CaAgGaF6 [P-31c]
functional: DFT-r2SCAN
energy above hull: 54 meV/atom
cohesive energy: 4.38 eV/atom
density: 4.23 g/cm³